Calculated properties

crystal & symmetry & method & result \\
\hline
IrAlPtO$_6$ & P$\bar{3}$1c & r²SCAN & plasma frequency 1.70 eV; rms Fermi velocity 1.78 ×10⁵ m/s; resistivity times mean free path 33.2 ×10⁻¹⁶ Ω m²; lowest plasma frequency 1.40 eV; highest plasma frequency 2.17 eV; resistivity times mean free path along best axis 21.4 ×10⁻¹⁶ Ω m² \\
Ag$_3$As & I4/mmm & r²SCAN & plasma frequency 4.74 eV; rms Fermi velocity 7.71 ×10⁵ m/s; resistivity times mean free path 17.6 ×10⁻¹⁶ Ω m²; lowest plasma frequency 4.71 eV; highest plasma frequency 4.75 eV; resistivity times mean free path along best axis 17.2 ×10⁻¹⁶ Ω m² \\
CaPd4Ag8 & I4/mmm & r²SCAN & plasma frequency 5.42 eV; rms Fermi velocity 8.62 ×10⁵ m/s; resistivity times mean free path 15.0 ×10⁻¹⁶ Ω m²; lowest plasma frequency 5.30 eV; highest plasma frequency 5.48 eV; resistivity times mean free path along best axis 14.9 ×10⁻¹⁶ Ω m² \\
Y$_8$S$_7$ & Fm$\bar{3}$m & r²SCAN & plasma frequency 3.14 eV; rms Fermi velocity 3.79 ×10⁵ m/s; resistivity times mean free path 21.7 ×10⁻¹⁶ Ω m² \\
Ag$_5$Th & F$\bar{4}$3m & r²SCAN & plasma frequency 3.88 eV; rms Fermi velocity 4.26 ×10⁵ m/s; resistivity times mean free path 14.8 ×10⁻¹⁶ Ω m² \\
NiK$_2$Br$_6$ & Fm$\bar{3}$m & r²SCAN+U+rVV10 & plasma frequency 1.73 eV; rms Fermi velocity 2.49 ×10⁵ m/s; resistivity times mean free path 44.8 ×10⁻¹⁶ Ω m²; spin polarisation of current 91 % \\
Ag$_2$Mg$_2$Y & P$\bar{3}$m1 & r²SCAN & plasma frequency 4.84 eV; rms Fermi velocity 6.26 ×10⁵ m/s; resistivity times mean free path 14.5 ×10⁻¹⁶ Ω m²; lowest plasma frequency 4.22 eV; highest plasma frequency 5.89 eV; resistivity times mean free path along best axis 10.2 ×10⁻¹⁶ Ω m² \\
Ni$_5$Sc$_9$Ge$_8$ & Immm & r²SCAN & plasma frequency 2.34 eV; rms Fermi velocity 2.77 ×10⁵ m/s; resistivity times mean free path 26.5 ×10⁻¹⁶ Ω m²; lowest plasma frequency 1.41 eV; highest plasma frequency 3.30 eV; resistivity times mean free path along best axis 14.2 ×10⁻¹⁶ Ω m² \\
Ag$_3$Ni$_5$ & Cmmm & r²SCAN & plasma frequency 5.60 eV; rms Fermi velocity 4.47 ×10⁵ m/s; resistivity times mean free path 9.75 ×10⁻¹⁶ Ω m²; lowest plasma frequency 5.41 eV; highest plasma frequency 5.81 eV; resistivity times mean free path along best axis 8.71 ×10⁻¹⁶ Ω m² \\
Pt$_2$Rh$_3$Co$_3$ & Pmmm & r²SCAN & plasma frequency 5.46 eV; rms Fermi velocity 4.21 ×10⁵ m/s; resistivity times mean free path 7.80 ×10⁻¹⁶ Ω m²; lowest plasma frequency 5.04 eV; highest plasma frequency 5.89 eV; resistivity times mean free path along best axis 6.93 ×10⁻¹⁶ Ω m² \\
Ca2InGa2 & Cmmm & r²SCAN & plasma frequency 5.71 eV; rms Fermi velocity 8.63 ×10⁵ m/s; resistivity times mean free path 13.5 ×10⁻¹⁶ Ω m²; lowest plasma frequency 5.01 eV; highest plasma frequency 6.68 eV; resistivity times mean free path along best axis 10.4 ×10⁻¹⁶ Ω m² \\
Co2Ni3Pt3 & Pmmm & r²SCAN & plasma frequency 5.80 eV; rms Fermi velocity 4.44 ×10⁵ m/s; resistivity times mean free path 8.27 ×10⁻¹⁶ Ω m²; lowest plasma frequency 5.74 eV; highest plasma frequency 5.87 eV; resistivity times mean free path along best axis 7.96 ×10⁻¹⁶ Ω m² \\
IrRh$_2$Zr$_3$ & Cmmm & r²SCAN & plasma frequency 6.09 eV; rms Fermi velocity 5.37 ×10⁵ m/s; resistivity times mean free path 7.48 ×10⁻¹⁶ Ω m²; lowest plasma frequency 5.36 eV; highest plasma frequency 6.80 eV; resistivity times mean free path along best axis 6.14 ×10⁻¹⁶ Ω m² \\
Al$_7$Zn$_5$ & Pmm2 & r²SCAN & plasma frequency 9.22 eV; rms Fermi velocity 12.5 ×10⁵ m/s; resistivity times mean free path 7.84 ×10⁻¹⁶ Ω m²; lowest plasma frequency 8.66 eV; highest plasma frequency 9.69 eV; resistivity times mean free path along best axis 7.34 ×10⁻¹⁶ Ω m² \\
HfZr5Al3 & P63/mcm & r²SCAN & plasma frequency 3.56 eV; rms Fermi velocity 3.55 ×10⁵ m/s; resistivity times mean free path 14.4 ×10⁻¹⁶ Ω m²; lowest plasma frequency 3.06 eV; highest plasma frequency 4.39 eV; resistivity times mean free path along best axis 9.82 ×10⁻¹⁶ Ω m² \\
Sc2Ir6C & Fm-3m & r²SCAN & plasma frequency 4.77 eV; rms Fermi velocity 6.11 ×10⁵ m/s; resistivity times mean free path 13.5 ×10⁻¹⁶ Ω m² \\
Fe$_2$MnCr$_5$Nb$_4$ & Amm2 & r²SCAN & plasma frequency 1.93 eV; rms Fermi velocity 1.49 ×10⁵ m/s; resistivity times mean free path 22.1 ×10⁻¹⁶ Ω m²; lowest plasma frequency 1.58 eV; highest plasma frequency 2.18 eV; resistivity times mean free path along best axis 19.0 ×10⁻¹⁶ Ω m² \\
CrZrB & P4/nmm & r²SCAN & plasma frequency 4.20 eV; rms Fermi velocity 3.81 ×10⁵ m/s; resistivity times mean free path 12.1 ×10⁻¹⁶ Ω m²; lowest plasma frequency 2.85 eV; highest plasma frequency 4.73 eV; resistivity times mean free path along best axis 9.43 ×10⁻¹⁶ Ω m² \\
Al$_2$Ag$_3$Yb & Cmmm & r²SCAN & plasma frequency 4.72 eV; rms Fermi velocity 5.70 ×10⁵ m/s; resistivity times mean free path 13.7 ×10⁻¹⁶ Ω m²; lowest plasma frequency 4.38 eV; highest plasma frequency 4.96 eV; resistivity times mean free path along best axis 12.6 ×10⁻¹⁶ Ω m² \\
In$_2$Pd$_9$Zr & P4/mmm & r²SCAN & plasma frequency 3.61 eV; rms Fermi velocity 4.15 ×10⁵ m/s; resistivity times mean free path 18.7 ×10⁻¹⁶ Ω m²; lowest plasma frequency 2.41 eV; highest plasma frequency 4.07 eV; resistivity times mean free path along best axis 15.7 ×10⁻¹⁶ Ω m² \\
MnSbTe & P2$_1$/c & r²SCAN+rVV10 & plasma frequency 2.05 eV; rms Fermi velocity 4.17 ×10⁵ m/s; resistivity times mean free path 55.3 ×10⁻¹⁶ Ω m²; lowest plasma frequency 1.79 eV; highest plasma frequency 2.43 eV; resistivity times mean free path along best axis 43.3 ×10⁻¹⁶ Ω m² \\
Ag4Si & P-421c & r²SCAN & plasma frequency 1.46 eV; rms Fermi velocity 4.25 ×10⁵ m/s; resistivity times mean free path 107 ×10⁻¹⁶ Ω m²; lowest plasma frequency 1.44 eV; highest plasma frequency 1.46 eV; resistivity times mean free path along best axis 105 ×10⁻¹⁶ Ω m² \\
CrN & P$\bar{6}$m2 & r²SCAN & plasma frequency 2.82 eV; rms Fermi velocity 2.67 ×10⁵ m/s; resistivity times mean free path 17.1 ×10⁻¹⁶ Ω m²; lowest plasma frequency 2.05 eV; highest plasma frequency 3.92 eV; resistivity times mean free path along best axis 9.50 ×10⁻¹⁶ Ω m² \\
Cu2Se3S & Pm & r²SCAN & plasma frequency 4.62 eV; rms Fermi velocity 5.81 ×10⁵ m/s; resistivity times mean free path 13.8 ×10⁻¹⁶ Ω m²; lowest plasma frequency 4.01 eV; highest plasma frequency 5.12 eV; resistivity times mean free path along best axis 11.5 ×10⁻¹⁶ Ω m² \\
La6Sn2AsTe3 & C2/m & r²SCAN+rVV10 & plasma frequency 2.53 eV; rms Fermi velocity 5.87 ×10⁵ m/s; resistivity times mean free path 46.4 ×10⁻¹⁶ Ω m²; lowest plasma frequency 2.21 eV; highest plasma frequency 2.77 eV; resistivity times mean free path along best axis 39.0 ×10⁻¹⁶ Ω m² \\
SrCu4Ga4 & I4/m & r²SCAN & plasma frequency 3.24 eV; rms Fermi velocity 6.49 ×10⁵ m/s; resistivity times mean free path 33.3 ×10⁻¹⁶ Ω m²; lowest plasma frequency 2.65 eV; highest plasma frequency 4.17 eV; resistivity times mean free path along best axis 21.3 ×10⁻¹⁶ Ω m² \\
Cr$_2$SiB$_2$ & Cmmm & r²SCAN & plasma frequency 3.06 eV; rms Fermi velocity 3.30 ×10⁵ m/s; resistivity times mean free path 18.7 ×10⁻¹⁶ Ω m²; lowest plasma frequency 2.35 eV; highest plasma frequency 3.96 eV; resistivity times mean free path along best axis 11.8 ×10⁻¹⁶ Ω m² \\
Tl$_3$Ba$_7$O$_2$ & Cmmm & r²SCAN & plasma frequency 1.81 eV; rms Fermi velocity 2.82 ×10⁵ m/s; resistivity times mean free path 45.7 ×10⁻¹⁶ Ω m²; lowest plasma frequency 1.25 eV; highest plasma frequency 2.05 eV; resistivity times mean free path along best axis 36.0 ×10⁻¹⁶ Ω m² \\
NiNbSi$_2$ & P4/nmm & r²SCAN & plasma frequency 2.62 eV; rms Fermi velocity 3.22 ×10⁵ m/s; resistivity times mean free path 25.4 ×10⁻¹⁶ Ω m²; lowest plasma frequency 1.57 eV; highest plasma frequency 3.01 eV; resistivity times mean free path along best axis 20.4 ×10⁻¹⁶ Ω m² \\
ZnNiCo$_2$C & P4/mmm & r²SCAN & plasma frequency 1.46 eV; rms Fermi velocity 2.39 ×10⁵ m/s; resistivity times mean free path 75.4 ×10⁻¹⁶ Ω m²; lowest plasma frequency 1.33 eV; highest plasma frequency 1.52 eV; resistivity times mean free path along best axis 63.0 ×10⁻¹⁶ Ω m² \\
Sc$_8$As$_3$Te$_4$S & R$\bar{3}$m & r²SCAN & plasma frequency 3.02 eV; rms Fermi velocity 4.16 ×10⁵ m/s; resistivity times mean free path 24.1 ×10⁻¹⁶ Ω m²; lowest plasma frequency 2.06 eV; highest plasma frequency 3.41 eV; resistivity times mean free path along best axis 19.4 ×10⁻¹⁶ Ω m² \\
Pt$_5$Pd$_5$V$_2$ & C2/m & r²SCAN & plasma frequency 2.27 eV; rms Fermi velocity 1.69 ×10⁵ m/s; resistivity times mean free path 18.2 ×10⁻¹⁶ Ω m²; lowest plasma frequency 1.97 eV; highest plasma frequency 2.49 eV; resistivity times mean free path along best axis 16.1 ×10⁻¹⁶ Ω m² \\